RhCa$_{2}$Ge$_{2}$ in P4/mbm by r2SCAN => plasma frequency 2.66 eV, root mean square (RMS) electron velocity on the Fermi surface 4.03 ×10⁵ m/s, interconnect figure of merit ρλ 28.7 ×10⁻¹⁶ Ω m², lowest plasma frequency ω$_{p}$ 2.60 eV, maximum plasma frequency 2.70 eV, ρλ product along the best axis 28.0 ×10⁻¹⁶ Ω m²
Pt4GaBi5 in C2/m by r2SCAN => DOS at E$_{F}$ with SOC 0.46 per eV per atom
GaScCl$_{6}$ in C2 by DD-r2SCANH => calculated direct band gap 6.327 eV, median optical excitation energy 12.03 eV
HgAgNaBr$_{4}$ in Imma by r2SCAN+rVV10 => number of 4d electrons per silver atom in filled states 9.9, barycentre of the filled part of the Ag 4d band referenced to the valence band edge E$_{v}$ -2.09 eV, number of 5d electrons per mercury atom in filled states 10, barycentre of the filled part of the Hg 5d band referenced to the valence band edge E$_{v}$ -6.23 eV, number of 4p electrons per bromine atom in filled states 5.6, barycentre of the filled part of the Br 4p band referenced to the valence band edge E$_{v}$ -2.17 eV
L12 MnNi3 in Pm-3m, +2% uniaxial strain along [001], other dimensions held by PBEsol => lowest zone-centre optic mode frequency (negative when imaginary) 210.8 cm-1
rocksalt cadmium sulfide in Fm$\bar{3}$m by r2SCAN+rVV10 => formation energy per atom -0.7 eV atom⁻¹; vs lab value: CdS (hexagonal, P63mc): formation enthalpy = -161.9 kJ/mol
CsSi$_{2}$BO$_{6}$ in I4$_{1}$/acd by r2SCAN => electric field gradient (EFG) V$_{zz}$ at cesium nuclei 4.30 ×10²¹ V/m², electric field gradient asymmetry η at the cesium nucleus 0.17, absolute value of the nuclear quadrupole coupling constant of cesium 0.357 MHz, highest Cs NQR frequency 0.076 MHz, electric field gradient (EFG) V$_{zz}$ at silicon nuclei 2.04 ×10²¹ V/m², electric field gradient asymmetry η at the silicon nucleus 0.53
CuBr(100) on top of AlAs(100), coincidence cell 2 by HSE06 (remark: not checked against measurements) => valence band lineup (CuBr measured from AlAs) 0.45 eV, conduction band lineup (CuBr measured from AlAs) 0.66 eV
GdFrTe$_{2}$ in R$\bar{3}$m by r2SCAN+rVV10 => average electron effective mass 0.54 m0
HgCd3Cl8 in R-3m, Cl vacancy, site 18h at 0.16 0.84 0.58 by r2SCAN+rVV10 with HSE06 band edges => (1+/1-) defect level above the top of the valence band 2.28 eV, (1+/1-) defect level below the bottom of the conduction band 1.50 eV
AlGaZnS$_{4}$ in I$\bar{4}$ by r2SCAN (remark: without LO-TO splitting) => highest-frequency Γ mode without LO–TO splitting 447 cm-1
ScRhIr2B2 in Cmmm by r2SCAN => elastic stiffness constant C$_{44}$ 137 GPa, elastic stiffness constant C$_{55}$ 145 GPa, elastic stiffness constant C$_{66}$ 131 GPa